DFT results

ZrCuAl2 (P4/mmm) | DFT-r2SCAN | Bader volume averaged over Zr sites 15.4 Å³ | Bader volume averaged over Cu sites 17.6 Å³ | Bader volume averaged over Al sites 16.0 Å³
FeTiGe (P63/mmc) | MGGAC | density of states within about 0.2 eV of the Fermi energy 0.671 states/eV per atom
orthorhombic distrontium silicide (Pnma), 600 K | DFT-r2SCAN | cubic anharmonicity of the forces at classical thermal amplitudes as a percentage of the harmonic term 26 | four-phonon percentage of the total scattering rate of heat-carrying phonons 16 | Wigner coherence term as a percentage of total κL 22
V10Ti3O16 (R-3m) | r²SCAN+U | V/N 10.8 Å³ per atom
Pb4H6Cl10Si4 (P-1), -3.6% [100] uniaxial strain | rVV10 | conduction-band effective mass 0.83 m_e
TiZr4Te8 (C2/m) | r²SCAN+rVV10 | 5p orbital population per Te atom (occupied states) 4.4 | EF-referenced center of mass of the occupied Te 5p partial DOS -3.28 eV
6H-TcBaO3, 300 K | DFT-r2SCAN | grain-interior phonon thermal conductivity parallel to a at 100 nm grain size 3.8 W/(m·K) | lattice thermal conductivity κL of an individual 100 nm crystallite along the b axis 3.8 W/(m·K) | lattice contribution to the thermal conductivity along c within one grain of size 100 nm 3.5 W/(m·K)
Fe3MnO5 (Cmcm) | r²SCAN+U | maximum spin moment within an atomic sphere 4.15 μ_B | energy difference E_non-AM − EAM between the most stable non-altermagnetic and altermagnetic orders -12 meV per magnetic atom
AgCuHgGeSe4 (I-4), at 300 K | r²SCAN+rVV10 | lattice thermal conductivity κL in the a direction 0.65 W/(m·K) | lattice thermal conductivity along [010] 0.65 W/(m·K) | κL along c 0.54 W/(m·K)
NdZn2 (Imma), (110) surface, ending in Zn over Nd | DFT-r2SCAN | shift of the outer Zn atoms toward the vacuum, relative to the slab midplane -0.30 Å
Sn3AuBa2 (Fmmm), Sb substitutional on Sn (site 1 of 2), site fraction 1/12 | vdW-DF2 (remark: doubtful: it includes the strain energy of another functional's geometry) | substitution energy -0.13 eV
alpha-hexacelsian (barium aluminosilicate) | DFT-r2SCAN | wavenumber of the most intense infrared band 928 cm^-1 | IIR of the strongest band 3559 km/mol | sum of IR intensities 8628 km/mol | highest polar LO phonon frequency 1264 cm^-1
ZnSnCl6 (P312) | DFT-r2SCAN | ΔHf -1.13 eV/atom
NiBiSr2O6 (P21/c) | r²SCAN+U | μ0M 0.090 T | spin polarization at the Fermi level 100 %
fluoborite (Mg3BO3F3), conduction-band electrons | r²SCAN + spin-orbit coupling | Seebeck coefficient at 300 K and a carrier concentration of 1e+18 cm⁻³ -408 uV/K | Seebeck coefficient at 300 K and a carrier concentration of 1e+19 cm⁻³ -217 uV/K | Seebeck coefficient at 300 K and a carrier concentration of 1e+20 cm⁻³ -70 uV/K
pentacene (P21), B substitutional on C, crystallographic site 2a located at 0.18, 0.66, 0.23 | DFT-HSE06 | trap level Et − Ev (0/-) 1.13 eV | trap depth Ec − Et (0/-) 1.83 eV
Ir2NiSe4 (Fd-3m) | DFT-r2SCAN | lightness (L*) 72 | CIE 1976 a* coordinate -4 | yellowness (b*) -4 | CIE 1976 a,b chroma 6
ZnIrMgSi (P-6m2) | DFT-r2SCAN | worst-axis resistivity scaling figure of merit ρ0 × λ 317 ×10⁻¹⁶ Ω m²
Fm-3m KF(100) on Pca21 HfO2(100) | r²SCAN+rVV10 with HSE06 band edges | valence-band offset (KF minus HfO2) -1.63 eV | conduction-band offset (KF minus HfO2) 0.725 eV
orthorhombic ZrSi(010) on top of tetragonal LaCuOS(101) | r²SCAN+rVV10 (remark: this method failed a lab check: work of separation) | work of separation per unit area 1.08 J/m2
Yb4Rh7Sb6 (Im-3m) | DFT-r2SCAN | lightness (L*) 77 | CIE 1976 a* coordinate -2 | yellowness (b*) 4 | CIE 1976 a,b chroma 5
AgCNSe (Pnnm) | PET-OMat-S (machine-learned potential) | frequency of the lowest Γ-point optical mode (negative values denote imaginary frequencies) 18.22 cm^-1
Sn2MgPbBr8 (P2/m) | r²SCAN+rVV10 | density of states effective mass for electrons 1.1 m_e | Nc at 300 K 3.1e+19 per cm³ | gap to the next-higher conduction band 0.15 eV | effective hole mass 0.86 m_e | hole DOS mass mdh 1.4 m_e | effective density of states in the valence band at 300 K 4e+19 per cm³
ZnI2 (P-3m1), on the lattice of ZnAt2 | BEEF-vdW (remark: without LO-TO splitting) | highest-frequency Γ mode without LO–TO splitting 140 cm^-1